Within DFT-r2SCAN, Co5Al4Si (P4/mmm, tetragonal) is found to have a cell volume V of 111.0 Å³ and a number of atoms in the cell of 10.